DFT results

I-42d ZnGeAs2(100) on I-42d MgGeP2(001) by r²SCAN+rVV10 (remark: not checked against measurements) → valence offset (film less substrate) 0.66 eV, conduction offset (film less substrate) -0.43 eV